Computed values

We ran DFT-HSE06 on Ta3N5 (tritantalum pentanitride) (space group Cmcm) and found that its cell volume is 407.0 Å³ and its number of atoms in the cell is 32. We ran DFT (LDA) on MnCo7 (space group Fm-3m) (remark: doubtful) and found that its cell volume (Z = 4) is 309.2 Å³. When CuInSSe (space group Pmm2) is calculated with PET-MAD-S 1.6 (machine-learned potential), the cell volume is 91.34 Å³ and the number of formula units Z is 1. When TiWRu3Ni3 (space group Pmm2) is calculated with PET-OMat-S (machine-learned potential), the cell volume (Z = 1) is 104.8 Å³. We ran DFT-PBEsol on AgIn12Bi6 (space group R-3) and found that its cell volume (hexagonal axes, Z = 3) is 1588 Å³. When MoWTe4 (space group C2/m) is calculated with rVV10, the cell volume is 639.3 Å³ and the number of formula units Z is 4. We ran CHGNet 0.3.0 (machine-learned potential) on TiRh3 (space group Pm-3m) and found that its cell volume (4 atoms) is 57.41 Å³ and its volume per atom is 14.35 Å³. When CsCl-type RuGa is calculated with DFT-r2SCAN, the cell volume is 26.98 Å³ and the number of atoms in the cell is 2. We ran DFT-PBE on LaMgGe (space group I41md) and found that its cell volume (12 atoms) is 312.8 Å³ and its volume per atom is 26.07 Å³. When CrTi(BO3)2 (space group R-3) is calculated with r²SCAN+U, the cell volume (hexagonal axes, 30 atoms) is 272.1 Å³. When Ti2CoPd5 (space group Pmmm) is calculated with DFT-r2SCAN, the cell volume is 114.3 Å³, the number of atoms in the cell is 8 and the volume per atom is 14.29 Å³. When Mg3RuPd2InPb2 (space group Amm2) is calculated with BEEF-vdW, the cell volume (18 atoms) is 367.6 Å³.